DFT (r2SCAN) predicts that As2LuNaO6 (space group No. 146) has a me* of 0.92 m0.